At the MACE-MPA-0 (machine-learned potential) level, MgSb2O6 in P-421m shows a cell volume of 216.1 Å³ and a number of atoms in the cell of 18. According to SevenNet-0+D3(BJ) (machine-learned potential), copper gallium sulfide in Amm2 has a cell volume of 595.7 Å³, a number of formula units Z of 8 and a volume per atom of 18.62 Å³. According to r2SCAN, AlB3Sb4 in P-43m has a cell volume of 167.8 Å³ and a number of formula units Z of 1. At the MACE-MPA-0 (machine-learned potential) level, CoAl2Nb in Fmmm shows a cell volume of 237.1 Å³ and a number of atoms in the cell of 16. At the r2SCAN level, ReV2BaO8 in P-3m1 shows a cell volume of 190.6 Å³, a number of atoms in the cell of 12 and a volume per atom of 15.88 Å³. At the PBE level, sphalerite-type cadmium selenide shows a cell volume (Z = 4) of 236.8 Å³. According to r2SCAN+D3(BJ), In2RaBr6 in R3 has a cell volume (hexagonal axes, 27 atoms) of 1080 Å³. According to PET-OMat-S (machine-learned potential), Ni6FeW in P4/mmm has a cell volume of 92.29 Å³, a number of atoms in the cell of 8 and a volume per atom of 11.54 Å³.